Computed values

Zr2PtIn in P4/mmm was studied in r²SCAN, where its hull distance equals 116 meV/atom, its cohesion energy equals 5.57 eV atom⁻¹, its N(E_F) equals 0.69 per eV per atom, its Sommerfeld parameter γ from the bare DOS at E_F equals 6.52 mJ/(mol K²), its calculated density equals 10.17 g cm⁻³ and its formation energy with SOC equals -0.699 eV atom⁻¹.

monoclinic Rh₄Sb₃As in Pm, monoclinic was studied in r²SCAN, where its hull distance equals 27 meV/atom, its cohesion energy equals 4.54 eV atom⁻¹, its N(E_F) equals 0.40 per eV per atom, its Sommerfeld parameter γ from the bare DOS at E_F equals 7.52 mJ/(mol K²), its calculated density equals 9.87 g cm⁻³ and its formation energy with SOC equals -0.496 eV atom⁻¹.

Within r²SCAN, tetragonal AuPdNb₂ in P4/mmm, tetragonal is found to have a hull distance of 41 meV/atom, a cohesion energy of 5.34 eV atom⁻¹, a N(E_F) of 0.63 per eV per atom, a Sommerfeld parameter γ from the bare DOS at E_F of 6.00 mJ/(mol K²), a calculated density of 12.19 g cm⁻³ and a formation energy with SOC of -0.268 eV atom⁻¹.

hexagonal Ir₃Zr₅ in P6₃/mcm, hexagonal was studied in r²SCAN, where its hull distance equals 10 meV/atom, its cohesion energy equals 7.04 eV atom⁻¹, its N(E_F) equals 0.83 per eV per atom, its Sommerfeld parameter γ from the bare DOS at E_F equals 15.68 mJ/(mol K²), its calculated density equals 11.1 g cm⁻³ and its formation energy with SOC equals -0.816 eV atom⁻¹.